Simulation summary

Crystal & Space group & Functional & Remark & Result \\
\hline
AlMg$_2$AgTe$_4$ & I$\bar{4}$2m, #121 & r2SCAN+rVV10 and r2SCAN & signs depend on the cell's orientation & piezoelectric matrix element d$_{14}$ (strain-charge form) -7.2 pC/N; piezoelectric matrix element d$_{36}$ (strain-charge form) -3.9 pC/N \\
alpha-CuI$_2$O$_6$ & - & r2SCAN and HSE06 & signs depend on the cell's orientation & piezoelectric matrix element d$_{34}$ (strain-charge form) 25.7 pC/N; piezoelectric matrix element d$_{36}$ (strain-charge form) -4.1 pC/N \\